Calculated properties

Within r2SCAN+rVV10, Cmcm Nb2B3(010) on P213 RuSi(110) is found to have a shortest distance across of 2.35 Å and an interface dipole of -1.15 eV.
Within r2SCAN+rVV10, a Ti(0001) (P6_3/mmc)/YPO4(110) (I4_1/amd) junction is found to have a shortest distance across of 2.19 Å and an interface dipole of 1.43 eV.
Within r2SCAN+rVV10, a W(110) (Im-3m)/AlGaN2(110) (Pmc2_1) [wurtzite (10-10)] junction, fit 3 is found to have a shortest distance across of 2.06 Å and an interface dipole of 0.864 eV.
Within r2SCAN+rVV10, I4/mcm Zr2Si(101) on P63mc ZnO(10-10) is found to have a shortest distance across of 2.04 Å and an interface dipole of -1.07 eV.
Within r2SCAN+rVV10, a TiSi2(111) (Fddd)/TiO2(100) (P4_2/mnm) junction is found to have a shortest distance across of 1.63 Å and an interface dipole of -0.85 eV.
Within r2SCAN+rVV10, a TaB2(10-12) (P6/mmm)/Sr3Ti2O7(001) (I4/mmm) junction is found to have a shortest distance across of 1.92 Å and an interface dipole of 2.80 eV.
a NiTe2(0001) (P-3m1)/Cu2CdSiSe4(010) (Pmn2_1) junction was studied in r2SCAN+rVV10, where its shortest distance across equals 2.60 Å and its interface dipole equals -0.06 eV.
Within r2SCAN+rVV10, a CoPt(101) (P4/mmm)/Mg2Sn(111) (Fm-3m) junction is found to have a shortest distance across of 2.57 Å and an interface dipole of 1.76 eV.
a CoSi2(111) (Fm-3m)/CaMg2As2(0001) (P-3m1) junction was studied in r2SCAN+rVV10, where its shortest distance across equals 2.45 Å and its interface dipole equals 2.57 eV.
Within r2SCAN+rVV10, a PbSe(100) (Fm-3m)/SiO2(001) (I-42d) junction is found to have a shortest distance across of 2.25 Å.
Within r2SCAN+rVV10, a Si(111) (Fd-3m)/Nb2O5(111) (C2/c) junction is found to have a shortest distance across of 1.66 Å.
a FeRh(100) (Pm-3m)/AlN(10-10) (P6_3mc) junction was studied in r2SCAN+rVV10, where its shortest distance across equals 2.10 Å and its interface dipole equals -0.254 eV.